First-principles data

Crystal; Symmetry; Method; Result
Hg4MgSeTe4; R3m; revPBE+D3(BJ); "cell volume (hexagonal axes) 1002 Å³; number of formula units Z 3; volume per atom 33.39 Å³"
ZrSiO4 (zirconium(IV) silicate); Cmmm; PET-OMAD-S (machine-learned potential); "cell volume (Z = 2) 123.2 Å³; volume per atom 10.27 Å³"
HfTiSiGe; Pmm2; PBE; "cell volume 136.0 Å³; number of formula units Z 2; volume per atom 17.00 Å³"
NbWMo4; P3m1; BEEF-vdW; cell volume (Z = 1) 97.56 Å³
CoNiSn; P-62m; r2SCAN; cell volume (Z = 3) 123.6 Å³
NiZr2Te4; Pm; r2SCAN; "cell volume 825.7 Å³; number of formula units Z 4"
NaLiCdTiO4; I-4; SevenNet-l3i5+D3(BJ) (machine-learned potential); "cell volume 215.3 Å³; number of atoms in the cell 16"
cubic perovskite potassium trifluoromagnesate; -; PET-MAD-S 1.6 (machine-learned potential); "cell volume 62.82 Å³; number of formula units Z 1"
Cs2BrIF2; I4mm; HSE06; "cell volume 409.7 Å³; number of formula units Z 2"
Zn6Se4TeS; C222; Stillinger-Weber (force field); cell volume (Z = 2) 559.0 Å³
Ba2Sr4Se3Te3; C2/m; PET-OMat-S (machine-learned potential); "cell volume (24 atoms) 880.1 Å³; volume per atom 36.67 Å³"
Hf2Ge3SiN8; Pm; AM05; "cell volume 189.6 Å³; number of formula units Z 1"